N3Ta4 (#139) by PET-MAD-S 1.6 (machine-learned potential) => unit cell volume (Z = 2) 165.6 Å³
Sn3V (#136) by r2SCAN meta-GGA => unit cell volume 378.4 Å³, number of formula units Z 4
melilite-type Be2GeO7Y2 by r2SCAN meta-GGA => unit cell volume 261.6 Å³, number of formula units Z 2, volume per atom 10.90 Å³
Cu2Sn2Te3 (#14) by PET-OMAD-S (machine-learned potential) => unit cell volume (Z = 2) 336.2 Å³, volume per atom 24.01 Å³